Computed values

Q: What does r²SCAN give for AgSnN in P63mc?
A: The unit cell volume (Z = 2) is 98.63 Å³.

Task: estimate the r²SCAN result for tetragonal CuNaSe in P4/nmm, tetragonal.
Answer: unit cell volume (Z = 2) 112.1 Å³

Task: estimate the r²SCAN+rVV10 result for CaAgI3 in R-3c.
Answer: conventional cell volume (hexagonal axes, Z = 6) 1128 Å³

Q: What does PET-OMat-S (machine-learned potential) give for anti-CdCl2-type caesium oxide?
A: The unit cell volume (hexagonal axes) is 328.2 Å³, the number of atoms in the cell is 9 and the volume per atom is 36.46 Å³.